* CHf2Tl MAX phase, indium on the thallium site, substituted fraction x = 1/8: PET-MAD-S 1.6 (machine-learned potential) energy of substitution -0.33 eV
* hexagonal GST-147, rhodium on the antimony site (site 1 of 2), substituted fraction x = 1/12: r2SCAN+rVV10 (remark: doubtful) energy of substitution -0.11 eV